Computed values

r2SCAN meta-GGA run on KNa2GaO3 [Pnma, #62] finished: C44 = 36.6 GPa, C55 = 39.3 GPa, C66 = 41.8 GPa
r2SCAN meta-GGA run on Na3NdPm2S6 [C2/m] (remark: 4f levels left out) finished: E_hull = 0.0 meV/atom, mass per unit volume = 3.98 g/cc
HSE06 hybrid DFT run on Na2TlNbS4 [Fmm2, #42] finished: calculated E_g (direct) = 2.76 eV, calculated electronic band gap E_g with SOC included = 2.67 eV, calculated lowest direct bandgap including spin-orbit interaction = 2.71 eV
r2SCAN shifted to the HSE06 gap run on CaAg5F8 [I-4, #82] finished: calculated blueshift of the absorption onset from the bandgap = 0.09 eV, E_onset (direct absorption, α = 10/μm) = 1.76 eV, 589 nm absorption coefficient due to k-conserving transitions = 22 per μm, limiting efficiency of a 0.5-micrometre-thick solar cell based on the direct absorption spectrum = 25.2 %
r2SCAN meta-GGA run on Ta2AsPO10 [P-4m2, #115] finished: electron band mass = 0.85 m0
SevenNet-0 (machine-learned potential) run on CaScPt2Zn [I-4m2, #119] finished: heat of formation = -0.93 eV atom⁻¹
r2SCAN meta-GGA run on Hf2Rh3Sn [P-3m1, #164] finished: G = 27.2 GPa, tensile modulus = 77.7 GPa, Poisson's ratio = 0.43, mass per unit volume = 12.7 g/cc, inverse volume compressibility = 178 GPa, A^U = 5.1
HSE06 hybrid DFT run on NH4ZrSnF7 [Pmna, #53] finished: calculated E_gap = 5.22 eV
r2SCAN + SOC run on C9H11MnN9O2 [C2/c, #15] finished: spin part of the magnetisation = 0.19 T
r2SCAN meta-GGA run on La2MgPd4Si3 [P-4m2, #115] finished: unscreened Drude plasma energy = 3.83 eV, lowest principal unscreened plasma frequency = 2.51 eV, first (lowest) plasmon energy = 13.61 eV, negative of the ratio of the real to the imaginary part of the permittivity at 633 nm = 0.16, opaque-surface solar absorptance α_sol = 42 %, daylight transmittance of a 10 nm film = 36 %
r2SCAN meta-GGA run on Sr2CaPd4In3 [P-4m2, #115] finished: interband ε_2 at 0.5 eV = 74, interband ε_2 at 0.75 eV = 40, interband ε_2 at 1 eV = 30, interband ε_2 at 1.25 eV = 21, interband ε_2 at 1.5 eV = 14, interband ε_2 at 2 eV = 9.2
r2SCAN meta-GGA run on La2Au3Zn2 [Cmcm, #63] finished: R at λ = 450 nm = 53 %, R at λ = 550 nm = 58 %, R at λ = 633 nm = 60 %, R at λ = 650 nm = 62 %